Calculated properties

CaRu2As2 (I4/mmm), Sn substituting for As, 1 in 10 by r2SCAN meta-GGA → lattice constant a 4.214 Å, lattice constant c 10.43 Å, mean distance from the doped site to its 5 nearest neighbours 2.615 Å, change in volume per atom 1.972 %
Fm-3m CdO (100) on a Fd-3m Y2Ti2O7 (100) substrate by r2SCAN+rVV10 with HSE06 band edges → valence offset (film less substrate) 0.416 eV, conduction offset (film less substrate) -3.21 eV
C18H9F4N3O4 (P-1) by r2SCAN+rVV10 → mean Bader basin volume (C) 9.3 Å³, mean Bader basin volume (H) 6.3 Å³, mean Bader basin volume (O) 16.0 Å³, mean Bader basin volume (N) 14.4 Å³, mean Bader basin volume (F) 14.3 Å³
Au4SSe2TeTl4 (Imm2) by r2SCAN+SOC → mean electron mass 0.37 electron masses
AlPSe4 (P-42c) by r2SCAN + spin-orbit coupling → undoped Seebeck coefficient (a, 900 K) -453 μV/K, undoped Seebeck coefficient (c, 900 K) -385 μV/K
Nb3TaTi2 (P-1) by r2SCAN meta-GGA → shear modulus 38.3 GPa, Young's modulus 106 GPa, Poisson ratio 0.39, density 8.69 g/cm³, hydrostatic bulk modulus 155 GPa, universal anisotropy index 0.43
NdPtSb (P63mc) by r2SCAN meta-GGA → shear modulus 38.9 GPa, Young's modulus 103 GPa, Poisson ratio 0.32, density 10.5 g/cm³, hydrostatic bulk modulus 87.0 GPa, universal anisotropy index 0.47
AgIn2PSe2 (I-4m2), under biaxial strain of +0.5% in the (001) plane by GGA-PBEsol → lowest optical phonon at the zone centre (negative if imaginary) 31.32 cm⁻¹
MoReS6Ti (Cm), 4.5 GPa by r2SCAN+D3(BJ) → longest distance from Ti to its first shell of neighbours 2.420 Å, change in volume -7.196 %
MgZnTe2 (P-4m2), Co on Mg's site by r2SCAN+rVV10 with HSE06 band edges (remark: further charges may be stable) → zero phonon line (hole capture at charge -1) 1.84 eV, relaxation energy (hole capture at charge -1) 0.18 eV, mean phonon energy (hole capture at charge -1) 21 meV, lower bound on the Huang Rhys factor (hole capture at charge -1) 8.9, classical barrier to nonradiative capture (hole capture at charge -1) 3.77 eV, emission peak if radiative (hole capture at charge -1) 1.66 eV
Ir5Mg2Si2Zn (P4/mbm) by r2SCAN meta-GGA → energy of formation -0.55 eV per atom
(0001) AlHfNi surface (P-62m), Ni2Al3 termination above Hf3Ni by r2SCAN meta-GGA → work function 4.40 eV
La2Sb4ScY (P2/m) by r2SCAN+rVV10 → colour CIELAB (L*) 69, colour CIELAB (a*) 1, colour CIELAB (b*) -1, colour CIELAB (C*) 2
Cd4MgSe2Te3 (I-4m2) by MS-B86bl → hole mass (harmonic mean over directions) 0.255 m_e
chalcopyrite zinc tin phosphide (I-42d), (110) biaxial strain, ε∥ = +3%, ε⊥ = 0 by HSE06 hybrid DFT → calculated band gap 1.25 eV [experiment: unstrained ZnSnP2 (chalcopyrite, I-42d): band gap = 1.45 eV]
MnSbTe (P2_1/c), 121Sb Mössbauer spectrum by r2SCAN+rVV10 → isomer shift against InSb (Sb) -1.73 mm/s, quadrupole coupling (Sb) -17.91 mm/s, field gradient Vzz (Sb) 40.8 ×10²¹ V/m², field gradient's asymmetry (Sb) 0.17